DFT results

Ag2HfS3 (Cmce, No. 64) was studied in r2SCAN shifted to the HSE06 gap, where its refractive index at 589 nm (along a) equals 3.09, its refractive index at 589 nm (along b) equals 3.34 and its refractive index at 589 nm (along c) equals 3.41.
Within r2SCAN+U shifted to the HSE06 gap, Cs3Na2VF9 (C2/m, No. 12) is found to have a refractive index at 589 nm (at 16° from a) of 1.52, a refractive index at 589 nm (along b) of 1.53 and a refractive index at 589 nm (at 16° from c) of 1.53.
CaEuCl4 (Cmmm, No. 65) was studied in r2SCAN+rVV10 shifted to the HSE06 gap, where its refractive index at 589 nm (along a) equals 1.66, its refractive index at 589 nm (along b) equals 1.65 and its refractive index at 589 nm (along c) equals 1.71.
LiOH·H2O (C2/m, No. 12) was studied in r2SCAN+rVV10 shifted to the HSE06 gap, where its refractive index at 589 nm (at 25° from c) equals 1.46, its refractive index at 589 nm (along b) equals 1.49 and its refractive index at 589 nm (at 44° from a) equals 1.53. Experimentally, it has a refractive index of 1.46 (monoclinic, at 589 nm, least principal value, 298 K).
Within r2SCAN+U shifted to the HSE06 gap, Sr2BiFeO6 (I4/m, No. 87) is found to have a refractive index at 589 nm (across c) of 2.46 and a refractive index at 589 nm (along c) of 2.57.
TlSbF6 (R-3m, No. 166) was studied in r2SCAN shifted to the HSE06 gap, where its refractive index at 589 nm (across c) equals 1.59 and its refractive index at 589 nm (along c) equals 1.60.
BaZr(PO4)2 (P-3m1, No. 164) was studied in r2SCAN shifted to the HSE06 gap, where its refractive index at 589 nm (across c) equals 1.69 and its refractive index at 589 nm (along c) equals 1.72.
Within r2SCAN+rVV10 shifted to the HSE06 gap, KSmS2 (R-3m) is found to have a refractive index at 589 nm (across c) of 2.31 and a refractive index at 589 nm (along c) of 2.17.
Within r2SCAN shifted to the HSE06 gap+SOC, CaBi4Ti4O15 (Cmc21, No. 36) is found to have a refractive index at 589 nm (along a) of 2.45, a refractive index at 589 nm (along b) of 2.50 and a refractive index at 589 nm (along c) of 2.43.
Within r2SCAN+rVV10 shifted to the HSE06 gap, AuSbO4 (Cmmm) is found to have a refractive index at 589 nm (along a) of 2.27, a refractive index at 589 nm (along b) of 1.93 and a refractive index at 589 nm (along c) of 2.42.
Within r2SCAN+rVV10 shifted to the HSE06 gap, Rb2ZnGeSe4 (I-42m, No. 121) is found to have a refractive index at 589 nm (across c) of 2.31 and a refractive index at 589 nm (along c) of 2.56.
Within r2SCAN+rVV10 shifted to the HSE06 gap, CaHgCl2 (R-3m) is found to have a refractive index at 589 nm (across c) of 2.03 and a refractive index at 589 nm (along c) of 1.89.
CaSnSiO5 (C2/c, No. 15) was studied in r2SCAN shifted to the HSE06 gap, where its refractive index at 589 nm (at 3° from a) equals 1.75, its refractive index at 589 nm (nearly perpendicular to the ab plane) equals 1.76 and its refractive index at 589 nm (along b) equals 1.79. Measurements on it find a refractive index of 1.784 (malayaite, at 589 nm, single value given for biaxial mineral).
BaTi(AsO4)2 (C2/m, No. 12) was studied in r2SCAN shifted to the HSE06 gap, where its refractive index at 589 nm (along b) equals 1.85, its refractive index at 589 nm (at 27° from c) equals 1.86 and its refractive index at 589 nm (at 32° from a) equals 1.90.
CsTlCdBr4 (P21/m, No. 11) was studied in r2SCAN shifted to the HSE06 gap+SOC, where its refractive index at 589 nm (along b) equals 1.94, its refractive index at 589 nm (nearly perpendicular to the bc plane) equals 1.97 and its refractive index at 589 nm (at 5° from c) equals 2.03.
Li5TiCl8 (Cmmm, No. 65) was studied in r2SCAN+U shifted to the HSE06 gap, where its refractive index at 589 nm (along a) equals 1.78, its refractive index at 589 nm (along b) equals 1.76 and its refractive index at 589 nm (along c) equals 1.80.